Simulation summary

Formula	Space group	System	Method	Remark	Result
AlAs₀.₃₁₂₅P₀.₆₈₇₅/In₀.₃₁₂₅Al₀.₆₈₇₅P, (001) orientation, at the in-plane lattice constant of GaAs	-	-	HSE06+SOC	-	electron barrier from the first layer into the second 0.171 eV; hole barrier from the first layer into the second 0.035 eV; computed first layer's gap 1.880 eV; computed second layer's gap 2.087 eV
baddeleyite-type hafnium(IV) oxide	-	complex of a substitutional barium impurity at the hafnium site and a substitutional magnesium impurity at the hafnium site	hybrid DFT (HSE06)	-	net spin moment (charge -4) 0 μB
Co₂AlGe₂	P-3m1, #164	-1% (0001) biaxial strain	DFT (r2SCAN)	-	volume 13 Å³ per atom
SnV₃S₆	P6₃/mcm, #193	-	DFT (r2SCAN)	-	mean Bader charge (Sn) 1.19 e; mean Bader charge (V) 1.46 e; mean Bader charge (S) -0.93 e
Na₂GaAlSe₄	I-4, #82	-	r2SCAN+rVV10	-	energy above hull 6 meV/atom; cohesive energy 3.58 eV/atom; density 3.71 g/cm³
Li₂AcUF₈	I-4, #82	-	hybrid DFT (HSE06)	-	computed least direct gap 2.91 eV
K3Er2ScSe6	C2/m	-	hybrid DFT (HSE06)	4f levels left out	computed least direct gap 3.18 eV
Sc₂RhAl₃	R-3m, #166	-	DFT (r2SCAN)	-	absorption of a small sphere in water (400 to 700 nm) 22 μm²/μm³; absorption of a small sphere in water (700 to 1350 nm) 5.2 μm²/μm³
Rb₂PtH₆	Fm-3m, #225	-	DFT (r2SCAN)	-	electronic permittivity 2.61; ionic permittivity 2.52; refractive index 1.62; birefringence 0.000; reflectance below the gap 0.055; electronic polarisability 12.8 Å³ per formula unit
MnSiO3	P21/c	-	rev-vdW-DF2	-	elastic constant C33 234 GPa; elastic constant C44 52.2 GPa; elastic constant C66 39.2 GPa
AgInTeSe	Cc	Fe on In's site, in the growth that favours it most	r2SCAN+rVV10 with HSE06 band edges	-	formation energy with Fermi level in mid gap 0.49 eV
Ta₂MoPd	P4/mmm, #123	-	PBEsol+DMFT	-	largest lasting moment of a d shell in the paramagnet 0.043 μB; largest instantaneous moment of a d shell 1.671 μB; mass enhancement of the quasiparticles 1.020